DFT-r2SCAN gives FePtAl2 (P4/mmm, no. 123) a mean field temperature of 611 K, a Curie Weiss temperature of 611 K and a magnon bandwidth of 295 meV.
r²SCAN+U predicts that MgCrSiO5 (C2/c, no. 15) has a mean field temperature of 170 K, a Curie Weiss temperature of 167 K, a magnon bandwidth of 87 meV, a fastest magnon speed of 2.4 km/s and a slowest magnon speed of 0.20 km/s.
DFT-r2SCAN predicts that Hf2Co2In (Immm, no. 71) has a mean field temperature of 561 K, a Curie Weiss temperature of 561 K and a magnon bandwidth of 759 meV.
r²SCAN+U+rVV10 predicts that Fr2NaMoBr6 (Fm-3m, no. 225) has a mean field temperature of 4.6 K, a Curie Weiss temperature of -14 K, a magnon bandwidth of 1.6 meV and a fastest magnon speed of 1.3 km/s.